DFT results

monoclinic Ca₂Ga₂GeO₇ (#4) was studied in r2SCAN, where its strongest infrared line wavenumber equals 676 cm⁻¹, its absolute infrared intensity of the most intense band equals 590 km/mol, its total IR intensity equals 6492 km/mol and its highest polar LO phonon frequency equals 849 cm⁻¹. orthorhombic Cs₃CrF₇ (#55) was studied in r2SCAN+U, where its energy above the convex hull equals 0.0 meV per atom and its crystallographic density Dx equals 4.44 g/cm3. Within r2SCAN+U, rhombohedral InCrF₆ (#148) (at 600 K) is found to have a phonon frequency at 50% of cumulative κ_lat (grain size 100 nm) of 62 cm⁻¹ and a phonon frequency at 90% of cumulative κ_lat (grain size 100 nm) of 213 cm⁻¹. The 119Sn Mössbauer spectrum of Pd6Sn2Se (P-62m) was studied in r2SCAN, where its Sn Mössbauer isomer shift with respect to CaSnO₃ or SnO₂ equals 1.65 mm/s, its QS(Sn) equals -1.40 mm/s, its principal component of the electric field gradient at the tin site equals 16.8 ×10²¹ V/m² and its Sn-site field-gradient asymmetry parameter equals 0.00. LaRu2 (P63/mmc) was studied in r2SCAN, where its net spin moment equals 0.0 Bohr magnetons per atom. Within LDA, a substitutional Pb impurity at the In site in tetragonal NaMg₂InSe₄ (#121) (1 in 5) (remark: doubtful: the moment doesn't fit the electron count, so bands are partly filled on this k-mesh) is found to have a total magnetic moment per cell of 0.754 μB and a maximum atom-resolved spin moment of 0.091 μB. Within r2SCAN+U, rhombohedral FeInO₃ (#148) is found to have a B0 of 194 GPa. Within r2SCAN, tetragonal SmAg₂Si₂ (#139) is found to have a bare conduction-electron plasma energy Ep of 4.43 eV, a lowest principal unscreened plasma frequency of 4.18 eV, a lowest-energy plasmon of 14.68 eV, a solar energy absorption of an opaque layer of 47 %, a visible light transmittance of a 10 nm film of 32 % and a hyperbolic spectral bandwidth Δ(ħω) of 0.00 eV.